First-principles data

With r²SCAN, we obtain for the (101) facet of Y2Ru2In (Immm, orthorhombic) (top layer half a plane of In, then Y) a workfunction of 3.39 eV.
Calculations on the (0001) facet of ZrFe6Ge6 (P6/mmm, hexagonal) (top layer Ge, then 3 Fe) with r²SCAN yield a workfunction of 5.21 eV.
With r²SCAN, we obtain for the (210) facet of BiRhS (P2_13, cubic) (top layer Rh, then Bi2S2) a workfunction of 4.66 eV.
Calculations on the (221) surface of L12 Cu3Au (Pm-3m) with r²SCAN yield a workfunction of 4.69 eV.
With r2SCAN+rVV10, we obtain for the (111) facet of YGe3 (Cmcm, orthorhombic) a workfunction of 3.78 eV.
Calculations on a thin (100)-oriented layer of MgY4In3 (~10 Å thick ({110} of the parent cubic lattice), outermost In replaced by Hg) with r²SCAN yield a workfunction of 3.56 eV.
With r2SCAN+rVV10, we obtain for the (001) facet of Sn2Te3 (P4/nmm, tetragonal) a workfunction of 4.80 eV.
Calculations on the (11-20) facet of CaPtAs (P-6m2, hexagonal) (4.2 Å thick film) with r²SCAN yield a workfunction of 3.89 eV.
With r2SCAN+rVV10, we obtain for the (103) facet of Ce2Sb (I4/mmm, tetragonal) (top layer Sb, then Ce) a workfunction of 3.57 eV.
Calculations on the (010) facet of Sr3Au4Si4 (Immm, orthorhombic) (top layer Sr3Au4Si4, then Sr3Au4Si4) with r²SCAN yield a workfunction of 3.84 eV.
With r²SCAN, we obtain for the (310) facet of Ca3YO4 (Cmmm, orthorhombic) a workfunction of 3.18 eV.
With PBEsol, we obtain for the (0001) surface of Ta2CdC (R-3m) a workfunction of 4.46 eV.
Calculations on the (10-10) surface of ScMn6Ge6 (P6/mmm) (ending in 2 Ge over 4 Mn) with r²SCAN yield a workfunction of 4.53 eV.
Calculations on neutral v_Te in a sheet of Zr2Se3Te (36 atoms per supercell) with PBEsol (remark: doubtful) yield a workfunction of 4.92 eV.
Calculations on the (031) facet of Ca3Au (Pnma, orthorhombic) with r2SCAN+rVV10 yield a workfunction of 3.02 eV.
With r²SCAN, we obtain for the (10-10) facet of GdNiZn (P-62m, hexagonal) (top layer Zn, then GdNiZn) a workfunction of 3.84 eV.